Task: estimate the DFT-r2SCAN result for NbP (space group P-6m2) (partner: Cu(111), face: (0 0 1)).
Answer: adhesion work on the Cu(111) surface (r2SCAN meta-GGA) 3.68 J m⁻² and W_ad/W_coh with Cu(111) (r2SCAN) 1.17